Calculated properties

Task: estimate the PET-MAD, harmonic, on a structure that the potential relaxed and DFT didn't result for Nb4Si3 in C2/c, #15.
Answer: minimum optical mode frequency at Γ from a machine-learning force field (MLFF, imaginary modes negative) 67 cm^-1, ω_max(Γ) (MLIP, no LO-TO splitting) 466 cm^-1, lowest phonon frequency at cell-doubling wavevectors from a machine-learning potential (negative if imaginary) 33 cm^-1, largest imaginary phonon frequency from a machine-learning potential (given as negative, 0 if none) 0 cm^-1, highest phonon frequency from a machine-learned interatomic potential 467 cm^-1 and first moment of the normalised phonon DOS from a machine-learned potential 244 cm^-1